| compound | space group | theory | remark | result |
|---|---|---|---|---|
| amorphous 54Al2O3·46B2O3 | - | r²SCAN+rVV10 | a learned potential made the glass | ρ 2.58 g/cc |
| marcasite lithium superoxide | Pnnm | r²SCAN+rVV10 | - | mass density 2.45 g/cc; energy relative to the most stable decomposition products 29 meV/atom; energy of cohesion 3.46 eV atom⁻¹ |
| WIrTe4 | Pmn2_1 | r²SCAN+rVV10 | - | mass density 9.34 g/cc; energy relative to the most stable decomposition products 92 meV/atom; energy of cohesion 4.47 eV atom⁻¹; density of states at the Fermi energy 0.04 per eV per atom |
| Sr3Sc2TiO9 | P-3m1 | r2SCAN meta-GGA | - | mass density 4.556 g/cc; mean nearest-neighbor separation 2.157 Å; length of lattice vector a 5.715 Å; unit-cell parameter c 7.018 Å; avg. NN distance at the Ti site (6 neighbors) 1.943 Å |